Computed values

At the GGA-PBEsol level, Li2MgZnAs2 (P-4m2) (remark: doubtful) shows a mean electronic relative permittivity of 11.26 and a long-wavelength refractive index (mean over directions) of 3.356.
According to r2SCAN+rVV10, C7H15BF3N3O3S (P-1) has a field gradient Vzz (B) of 1.71 ×10²¹ V/m², a field gradient's asymmetry (B) of 0.10, a quadrupole coupling size (B) of 1.68 MHz, a highest NQR line (B) of 0.842 MHz, a field gradient Vzz (S) of 2.90 ×10²¹ V/m² and a field gradient's asymmetry (S) of 0.22.
At the r²SCAN level, SrLaAu2 (Fm-3m) shows a plasma frequency of 4.86 eV, a rms Fermi velocity of 5.68 ×10⁵ m/s and a resistivity times mean free path of 12.4 ×10⁻¹⁶ Ω m².
According to r2SCAN+rVV10, RbVPS5 (C2/m) has a magnetisation of 0.059 T.
According to HSE06, a sulfur-on-arsenic substitution neighboring a nitrogen-on-arsenic substitution in GaAs (gallium monoarsenide) (remark: the host may rearrange around N_As–S_As(-1)) has a binding energy (positive if they attract) (Fermi level at the conduction band's bottom) of 0.10 eV.
According to r2SCAN+SOC, α-gold monoselenide (remark: The undoped crystal's own electrons and holes change the coefficient by 10 μV/K or more up to 10²¹ per cm³ at 300 K, up to 10²¹ at 600 K and up to 10²¹ at 900 K, and the second set's often at heavier doping and lower temperature too. Those values, of which some even have their sign reversed, hang on the overlap, and on giving electrons and holes the same relaxation time. r2SCAN can close a real gap. HSE06 gives these bands no gap) has a undoped conductivity over relaxation time (third, 300 K) of 0.64 ×10¹⁸ per Ω m s, a undoped conductivity over relaxation time (third, 600 K) of 0.70 ×10¹⁸ per Ω m s and a undoped conductivity over relaxation time (third, 900 K) of 0.81 ×10¹⁸ per Ω m s.
According to HSE06, a carbon-on-oxygen substitution in wollastonite-2M (monocalcium silicate) (site 4e at 0.27 0.12 0.39) has a transition level above valence band (-1/-2) of 5.20 eV and a transition level below conduction band (-1/-2) of 1.51 eV.
According to r2SCAN with HSE06 band edges, hydrogen at an interstitial site in scheelite-type SrZnF4 (in the growth that favours it most) has a formation energy with Fermi level at valence band top (charge +1) of -3.39 eV and a formation energy with Fermi level at valence band top (charge -1) of 7.20 eV.
At the r2SCAN+U level, InTiF4 (Pnma) shows a density of 4.18 g/cm³ and an energy above competing phases of 11 meV/atom.
At the r2SCAN with HSE06 band edges level, hydrogen at an interstitial site in Zn4P6ON12 (I-43m) shows a transition level above valence band (+1/-1) of 3.08 eV and a transition level below conduction band (+1/-1) of 1.56 eV.
At the HSE06+SOC level, Ge/In0.625Ga0.375P on Ge(110) shows a hole barrier from the first layer into the second of 0.918 eV, a theoretical first layer's gap of 0.716 eV and a theoretical second layer's gap of 1.761 eV.
At the r²SCAN level, Hf3Ru4Ge (Pmmm) shows a plasma frequency of 1.72 eV, a rms Fermi velocity of 4.96 ×10⁵ m/s, a resistivity times mean free path of 88.5 ×10⁻¹⁶ Ω m², a lowest plasma frequency of 1.52 eV, a highest plasma frequency of 2.03 eV and a resistivity times mean free path along best axis of 64.7 ×10⁻¹⁶ Ω m².
At the r²SCAN level, LaRuZn11 (C2/m) shows a quadrupole coupling size (Ru) of 23.6 MHz and a highest NQR line (Ru) of 7.05 MHz.
According to r2SCAN and HSE06, La3FeGaS7 (P63) has a largest shear thickness coupling k2 of 20.1 %, a largest clamped film e31f of 1.47 C/m² and a largest harvesting figure of 9.3 GPa.
According to r²SCAN, YbNi4Cd (F-43m) (-3% biaxial strain in the (111) plane) has an energy relative to the unstrained cell of 22.75 meV/atom and a mean in-plane stress, positive in tension of -9.283 GPa.
According to r2SCAN+SOC, electron carriers in Rh6Sn5B2 (P-62m) (remark: The undoped crystal's own electrons and holes change the coefficient by 10 μV/K or more up to 10²¹ per cm³ at 300 K, up to 10²¹ at 600 K and up to 10²¹ at 900 K, and the second set's often at heavier doping and lower temperature too. Those values, of which some even have their sign reversed, hang on the overlap, and on giving electrons and holes the same relaxation time. r2SCAN can close a real gap. HSE06 gives these bands no gap) has a highest power factor over relaxation time (300 K) of 0.23 ×10¹⁰ W/(m K² s), a highest power factor over relaxation time (600 K) of 0.25 ×10¹⁰ W/(m K² s) and a highest power factor over relaxation time (900 K) of 0.48 ×10¹⁰ W/(m K² s).
According to r²SCAN, Y8C3NS4 (R-3m) has a volume of 18.6 Å³/atom.
According to r²SCAN, Mg2Co5B4 (Pbam) has a density of 6.22 g/cm³, an energy above competing phases of 31 meV/atom, a cohesive energy of 4.90 eV/atom and a states at Fermi level of 0.26 per eV per atom.
According to r2SCAN+U+rVV10 shifted to the HSE06 gap, V2O2IBr (Pmm2) has a theoretical onset above band gap of 0.47 eV and an efficiency of an ideal solar cell 0.5 μm thick by direct absorption of 15.3 %.
At the r2SCAN+rVV10 with HSE06 band edges level, P4/nmm SrHBr(001) on I-42d ZnSnSb2(100) shows a valence offset (film less substrate) of -2.49 eV and a conduction offset (film less substrate) of 1.92 eV.
According to r2SCAN and HSE06, Cu3Mo2O10 (P21/c) has an electronic permittivity of 6.99, an ionic permittivity of 10.6, a refractive index of 2.64, a birefringence of 0.686, a reflectance below the gap of 0.204 and an electronic polarisability of 32.9 Å³ per formula unit.
At the r²SCAN level, YNiB4 (Pbam) shows an absorption of a small sphere in water (400 to 700 nm) of 15 μm²/μm³ and an absorption of a small sphere in water (700 to 1350 nm) of 8.5 μm²/μm³.
According to r2SCAN+rVV10, Mg3AlTe3Br3 (R3) has a density of 3.59 g/cm³ and a cohesive energy of 3.19 eV/atom.
At the r2SCAN+rVV10 level, Cs4TcSiS6 (P1) shows an electron density of states mass of 5.0 m_e, an effective density of conduction states at 300 K of 2.8e+20 per cm³, a distance to the next conduction band of its spin of 0.01 eV, a hole mass of 27 m_e, a hole density of states mass of 11 m_e and an effective density of valence states at 300 K of 8.8e+20 per cm³.